Calculations on intermetallic SrAu5In2 (space group Immm, #71) with DFT-r2SCAN yield an interband ε2 (0.5 eV) of 93, an interband ε2 (0.75 eV) of 61, an interband ε2 (1 eV) of 35, an interband ε2 (1.25 eV) of 29, an interband ε2 (1.5 eV) of 23 and an interband ε2 (2 eV) of 17.